Computed values

Task: estimate the PBE0 result for lithium calcium phosphate [P31c, No. 159].
Answer: theoretical electronic band gap 7.81 eV

Task: estimate the r2SCAN+rVV10 result for a film of RbCaF₃(110) [Pm3̄m] on B₂O₃(011̄1) [P3₁21], fit 3.
Answer: W_sep 0.832 J/m2, closest atomic contact across the interface 1.46 Å and potential step due to the interface dipole -1.52 eV

Task: estimate the r2SCAN+rVV10 result for a film of BaMoO₃(110) [Pm3̄m] on Pb₂O₃(100) [P2₁/c] (remark: this method failed a lab check: work of separation).
Answer: W_sep 0.846 J/m2

Q: What does r2SCAN meta-GGA give for Sc2RuGa3 [R-3m]?
A: The Bader volume averaged over Sc sites is 11.8 Å^3, the Bader volume averaged over Ru sites is 22.1 Å^3 and the Bader volume averaged over Ga sites is 18.0 Å^3.

Task: estimate the HSE06 hybrid DFT result for KCoNp₂S₄ [Cmcm, No. 63].
Answer: theoretical lowest direct bandgap 1.21 eV

Task: estimate the r2SCAN meta-GGA result for Fe₃Pt [I4/mmm, No. 139].
Answer: d_NN(Fe–Fe) 2.57 Å and closest Fe–Pt contact distance 2.57 Å

Q: What does r2SCAN meta-GGA give for MoMnP₂ [P6₃/mmc, No. 194] (remark: metallic, and in good metals electrons carry most of the heat)?
A: The bulk/shear modulus ratio is 1.31, the v_l is 6.87 km/s, the transverse sound velocity is 4.23 km/s, the average sound velocity is 4.67 km/s, the Debye temperature θ_D is 577 K and the κ_L,min is 1.5 W m⁻¹ K⁻¹.

Task: estimate the r2SCAN meta-GGA result for beta-beryllium hydroxide (remark: signs depend on the cell's orientation).
Answer: piezoelectric coefficient e14 0.34 C/m², piezoelectric coefficient e25 0.26 C/m² and piezoelectric coefficient e36 0.46 C/m²

Q: What does HSE06+SOC give for holes in BeTe [F-43m]?
A: The absolute Seebeck coefficient S(T = 600 K) at doping level N = 1e+18 cm⁻³ is 530 μV/K, the absolute Seebeck coefficient S(T = 600 K) at doping level N = 1e+19 cm⁻³ is 334 μV/K, the absolute Seebeck coefficient S(T = 600 K) at doping level N = 1e+20 cm⁻³ is 156 μV/K and the absolute Seebeck coefficient S(T = 600 K) at doping level N = 1e+21 cm⁻³ is 53 μV/K.

Q: What does r2SCAN+rVV10 give for C15H16N2O3 [P-1]?
A: The 2p-projected electron count per N site in the occupied bands is 4.1 and the centroid of the occupied N 2p PDOS (E_VBM = 0) is -5.67 eV.

Q: What does r2SCAN meta-GGA give for W₂MoCr [P4/mmm, No. 123]?
A: The E_form is 0.10 eV atom⁻¹.

Q: What does r2SCAN meta-GGA give for ZrSi2-type hafnium digermanide?
A: The K_0 is 121 GPa.